AuAlSeS [Pma2] / DFT (LDA) / unit-cell volume: 178.3 Å³ / number of formula units Z: 2
Mg35Se [Pm] / DFT (r2SCAN) / volume of the conventional unit cell (36 atoms): 814.0 Å³
PtTe [R-3m] / rev-vdW-DF2 / conventional cell volume (hexagonal axes, 12 atoms): 277.9 Å³
Re3Al2Si4 [C2] / DFT (PBEsol) / cell volume V: 238.7 Å³ / number of formula units Z: 2 / volume per atom: 13.26 Å³
MgZr2In [P4/mmm] / DFT (PBEsol) / unit cell volume (Z = 1): 84.47 Å³
HfGeO4 [I41/amd] / hybrid DFT (HSE06) / volume of the conventional unit cell (Z = 4): 278.6 Å³ / volume per atom: 11.61 Å³
LiHfRhSn [F-43m] / DFT (r2SCAN) / volume of the conventional unit cell (Z = 4): 263.0 Å³ / volume per atom: 16.44 Å³
Hf2ZrNiPd3As4 [Pm] / DFT (r2SCAN) / unit cell volume: 193.3 Å³ / number of formula units Z: 1 / volume per atom: 17.57 Å³
K2AgP [Cmcm] / DFT (PBEsol) / unit cell volume: 438.3 Å³ / number of atoms in the cell: 16 / volume per atom: 27.40 Å³
CaRuRhGe2 [I-4m2] / DFT (r2SCAN) / volume of the conventional unit cell (Z = 2): 179.7 Å³
YPdCd2 [Cmcm] / DFT (r2SCAN) / volume of the unit cell: 344.3 Å³ / number of atoms in the cell: 16 / volume per atom: 21.52 Å³
MgPbGeO4 [Pmc21] / DFT (r2SCAN) / conventional cell volume (Z = 2): 180.0 Å³ / volume per atom: 12.86 Å³